{"compound": "InGa4PAs4", "space_group": "R3m", "system": "at 2 GPa", "method": "GFN1-xTB (tight binding)", "mean atomic volume [Å3/atom]": 23}
{"compound": "monoclinic VNi3Pt6", "space_group": "P21/m", "method": "r²SCAN", "V-3d N(E_F) per eV per V atom": 1.24, "Ni-3d N(E_F) per eV per Ni atom": 1.09, "Pt-5d N(E_F) per eV per Pt atom": 0.51}
{"compound": "LiInCu4", "space_group": "F-43m", "method": "r²SCAN", "E_form [eV atom⁻¹]": -0.1}
{"compound": "orthorhombic NaLi6Au5", "space_group": "Immm", "method": "r²SCAN", "remark": "with spin-orbit coupling", "E_hull (compound itself excluded from the hull) [meV per atom]": 32}
{"compound": "trigonal SrSiTeO6", "space_group": "P312", "system": "T = 600 K", "method": "r²SCAN", "lattice thermal conductivity (κ_l) along [100] [W/(m K)]": 6.1, "lattice thermal conductivity κ_l in the b direction [W/(m K)]": 6.1, "lattice thermal conductivity along [001] [W/(m K)]": 3.0}
{"compound": "La2TaMoN5", "space_group": "P21", "method": "r²SCAN", "La-5d N(E_F) per eV per La atom": 0.13, "La-4f N(E_F) per eV per La atom": 0.021, "Ta-5d N(E_F) per eV per Ta atom": 0.068, "Mo-4d N(E_F) per eV per Mo atom": 0.39, "N-2p N(E_F) per eV per N atom": 0.044}
{"compound": "Ta3Co5", "space_group": "Cmmm", "method": "HSE06", "computed band gap E_g [eV]": 0.0}
{"compound": "monoclinic Sr3Ir2Sn4", "space_group": "C2/m", "method": "r²SCAN", "electronic density of states N(E_F) with SO coupling [per eV per atom]": 0.52}
{"compound": "rhombohedral Mg8Mn3O11", "space_group": "R-3m", "system": "T = 300 K", "method": "r²SCAN+U", "lattice thermal conductivity (κ_l) along [100] [W/(m K)]": 14, "lattice thermal conductivity κ_l in the b direction [W/(m K)]": 14, "lattice thermal conductivity along [001] [W/(m K)]": 8.7}
{"compound": "monoclinic KNaSnSi3As6", "space_group": "P21", "method": "a learned potential, on a structure that the potential relaxed and DFT didn't", "V_MLIP (MLIP-relaxed geometry, not DFT-relaxed) [Å3/atom]": 24.43, "ΔE_f with both energy and relaxation from an ML potential instead of DFT [eV atom⁻¹]": -0.129, "ΔE_MLIP vs. competing phases (MLIP-relaxed, not DFT-relaxed) [meV per atom]": 150}
{"compound": "tetragonal Tl4CdBr6", "space_group": "P4/mnc", "method": "r²SCAN+rVV10", "Cd–Br nearest-neighbor distance [Å]": 2.68, "Tl–Br nearest-neighbor distance [Å]": 3.24}
{"compound": "monoclinic ZrMnSb2", "space_group": "C2/m", "method": "r²SCAN", "net spin moment [μ_B/atom]": 0.0}
{"compound": "Cs2MnICl6", "space_group": "I4/mmm", "method": "r²SCAN+U+rVV10", "Mn–Cl nearest-neighbor distance [Å]": 2.29, "I–Cl nearest-neighbor distance [Å]": 2.53, "Cs–Cl nearest-neighbor distance [Å]": 3.87}
{"compound": "tetragonal LaMgCuGa2", "space_group": "I-4m2", "method": "r²SCAN", "colour parameter L*": 76, "colour parameter a*": 3, "CIELAB b*": 0.00, "chroma in the CIE L*a*b* colour space": 3}
{"compound": "rhombohedral VCoB4", "space_group": "R3m", "method": "r²SCAN", "E_form [eV atom⁻¹]": -0.4}
{"compound": "rhombohedral K8At5Br3", "space_group": "R-3m", "system": "substitutional O impurity at the Br site (O_Br)", "method": "r²SCAN+rVV10 with HSE06 band edges", "number of unpaired electrons in the +1 charge state": 0.00, "number of unpaired electrons in the 0 charge state": 1, "number of unpaired electrons in the -1 charge state": 0.00}